DFT results

We ran DFT-r2SCAN on MgPdAg2 (#123) and found that its G-modulus is 42.9 GPa, its elastic modulus (E) is 114 GPa, its Poisson ratio (ν) is 0.32, its density is 8.75 g/cc, its bulk modulus B is 108 GPa and its universal anisotropy factor A_U is 0.84. We ran DFT-r2SCAN on MnPd8Zn2 (#12) and found that its G-modulus is 52.4 GPa, its elastic modulus (E) is 142 GPa, its Poisson ratio (ν) is 0.36, its density is 10.7 g/cc, its bulk modulus B is 164 GPa and its universal anisotropy factor A_U is 1.5. When PrPt2B2C (I4/mmm) is calculated with DFT-r2SCAN, the G-modulus is 84.9 GPa, the elastic modulus (E) is 224 GPa, the Poisson ratio (ν) is 0.32, the density is 11.7 g/cc, the bulk modulus B is 207 GPa and the universal anisotropy factor A_U is 0.66. We ran DFT-r2SCAN on CoPdP (#129) and found that its G-modulus is 72.4 GPa, its elastic modulus (E) is 193 GPa, its Poisson ratio (ν) is 0.34, its density is 8.75 g/cc, its bulk modulus B is 196 GPa and its universal anisotropy factor A_U is 0.39.